DFT results

1. Ca3FeN3 (space group P63/m): r2SCAN elastic stiffness C11 139 GPa, elastic stiffness C12 51.9 GPa, elastic stiffness C13 49.8 GPa, elastic stiffness C33 185 GPa, elastic stiffness C44 49.9 GPa
2. AlZr5 (space group Cmmm, #65): HSE06 lowest optical phonon frequency at Γ (imaginary shown as negative) 105.5 cm-1
3. GaNi3Te2 (space group P63/mmc, #194): r²SCAN+rVV10 shear elastic modulus 29.4 GPa, Young's modulus (Y) 75.2 GPa, Poisson's ratio (μ) 0.28, density ρ 7.68 g/cm³, bulk modulus (K) 45.3 GPa, universal elastic anisotropy index 2.3
4. c-indium sesquioxide, Sn-C pair (Sn_In–C_O): HSE06 metastable (4+/3+) transition level above the valence band 1.95 eV, metastable (4+/3+) transition level below the conduction band 0.65 eV, metastable (3+/2+) triple donor level above the valence band 2.00 eV, metastable (3+/2+) triple donor level below the conduction band 0.61 eV, metastable (2+/+) double donor level above the valence band 2.34 eV, metastable (2+/+) double donor level below the conduction band 0.26 eV
5. Hg2Cd3MgS6 (space group P3m1, #156), ε = +1.6% along [11-20], all other strain components zero: HSE06 (remark: without LO-TO splitting) highest Γ-point phonon frequency 359 cm-1
6. P63/mmc Be(0001) on Pmc21 ScAlN2(010) [wurtzite (10-10)]: r²SCAN+rVV10 minimum distance across the interface d_min 1.58 angstrom, dipole-induced potential shift at the interface 2.91 eV
7. VFeMgO4 (space group P41, #76): HSE06 largest unsigned sphere-projected magnetic moment among iron sites 4.02 μB, largest unsigned sphere-projected magnetic moment among vanadium sites 1.51 μB, largest unsigned sphere-projected magnetic moment among oxygen sites 0.20 μB
8. 3R-molybdenum(IV) sulfide (space group R3m, #160), Mo self-interstitial: r²SCAN+rVV10 with HSE06 band edges (remark: further charges may be stable) zero-phonon line energy E_ZPL for capture of an electron by the defect with charge +2 1.01 eV, E_rel (e⁻ capture at q = +2) 0.04 eV, luminescence band maximum for radiative capture of an electron by the defect with charge +2 0.97 eV, 300 K emission peak width (FWHM) for capture of a CBM electron by the +2 charge state 0.10 eV